Calculations on rutile-type PdF<sub>2</sub> (space group P4<sub>2</sub>/mnm) with r²SCAN yield a vibrational entropy (50 K) of 7.2 J/(mol K), a vibrational entropy (100 K) of 24.3 J/(mol K), a vibrational entropy (200 K) of 56.7 J/(mol K), a vibrational entropy (298 K) of 81.6 J/(mol K), a vibrational entropy (600 K) of 130.5 J/(mol K) and a vibrational entropy (1000 K) of 167.7 J/(mol K).
Calculations on SrCa5Te6 (space group C2/m) with r²SCAN+rVV10 yield a vibrational entropy (50 K) of 71 J/(mol K), a vibrational entropy (100 K) of 198 J/(mol K), a vibrational entropy (200 K) of 377 J/(mol K), a vibrational entropy (298 K) of 491 J/(mol K), a vibrational entropy (600 K) of 697 J/(mol K) and a vibrational entropy (1000 K) of 848 J/(mol K).
Calculations on CaV<sub>2</sub>(PO<sub>4</sub>)<sub>3</sub> (space group C2) with r²SCAN+U yield a vibrational entropy (50 K) of 18 J/(mol K), a vibrational entropy (100 K) of 68 J/(mol K), a vibrational entropy (200 K) of 185 J/(mol K), a vibrational entropy (298 K) of 290 J/(mol K), a vibrational entropy (600 K) of 533 J/(mol K) and a vibrational entropy (1000 K) of 742 J/(mol K).
With r²SCAN+rVV10, we obtain for BaZnOTe (space group P63mc) a vibrational entropy (50 K) of 21.6 J/(mol K), a vibrational entropy (100 K) of 57.2 J/(mol K), a vibrational entropy (200 K) of 110.0 J/(mol K), a vibrational entropy (298 K) of 145.2 J/(mol K), a vibrational entropy (600 K) of 212.0 J/(mol K) and a vibrational entropy (1000 K) of 262.0 J/(mol K).
Calculations on 1T-PtSe2 (space group P-3m1) with r²SCAN+rVV10 yield a vibrational entropy (50 K) of 10.8 J/(mol K), a vibrational entropy (100 K) of 33.9 J/(mol K), a vibrational entropy (200 K) of 73.8 J/(mol K), a vibrational entropy (298 K) of 101.1 J/(mol K), a vibrational entropy (600 K) of 151.8 J/(mol K) and a vibrational entropy (1000 K) of 189.6 J/(mol K).
With r²SCAN+U, we obtain for FeIn(AsO<sub>4</sub>)<sub>2</sub> (space group I-4m2) a vibrational entropy (50 K) of 13 J/(mol K), a vibrational entropy (100 K) of 56 J/(mol K), a vibrational entropy (200 K) of 152 J/(mol K), a vibrational entropy (298 K) of 233 J/(mol K), a vibrational entropy (600 K) of 407 J/(mol K) and a vibrational entropy (1000 K) of 550 J/(mol K).
Calculations on potassium titanium oxide (K<sub>2</sub>TiO<sub>3</sub>) (space group Cmcm) with r²SCAN yield a vibrational entropy (50 K) of 14.4 J/(mol K), a vibrational entropy (100 K) of 47.4 J/(mol K), a vibrational entropy (200 K) of 105.6 J/(mol K), a vibrational entropy (298 K) of 150.6 J/(mol K), a vibrational entropy (600 K) of 243.6 J/(mol K) and a vibrational entropy (1000 K) of 317.4 J/(mol K).
Calculations on barium iridium oxide (BaIrO<sub>3</sub>) (space group C2/c) with r²SCAN yield a vibrational entropy (50 K) of 14.5 J/(mol K), a vibrational entropy (100 K) of 43.0 J/(mol K), a vibrational entropy (200 K) of 93.0 J/(mol K), a vibrational entropy (298 K) of 131.5 J/(mol K), a vibrational entropy (600 K) of 210.0 J/(mol K) and a vibrational entropy (1000 K) of 271.5 J/(mol K).